Task: estimate the DFT (r2SCAN) result for tetragonal Ti12PdAl3 [No. 123].
Answer: Ti 3d PDOS at EF (states/eV/Ti atom) 1.10, Pd 4d PDOS at EF (states/eV/Pd atom) 0.23 and Al 3p PDOS at EF (states/eV/Al atom) 0.14

Task: estimate the DFT-PBEsol result for orthorhombic Ga7P3AsSb3 [No. 44].
Answer: V/N 20 Å3/atom

Q: What does DD-r2SCANH+SOC give for trigonal Ba3In3Ge2SbO14 [No. 150]?
A: The calculated band-gap energy is 5.7 eV.

Task: estimate the DFT-PBEsol result for V substituting for Ti in TiMo2Si2C5 [R3m] (1 in 4).
Answer: D(E) averaged from about 0.4 eV below to about 0.4 eV above EF 0.374 states/eV per atom

Task: estimate the PET-OMat-S (machine-learned potential) result for trigonal Zr4In2CO [No. 164].
Answer: frequency of the lowest Γ-point optical mode (negative values denote imaginary frequencies) 56.84 cm-1

Task: estimate the DD-r2SCANH with spin-orbit coupling result for rhombohedral La3YO6 [No. 148].
Answer: DD-r2SCANH minimum direct gap minus fundamental gap 0.00 eV

Q: What does DFT (r2SCAN) give for CsLiF2 [C2/c]?
A: The specific heat at constant volume at 298 K is 0.486 J/g·K.

Q: What does DFT (r2SCAN) give for hexagonal Na3BaSi3 [No. 176]?
A: The V/N is 29 Å3/atom.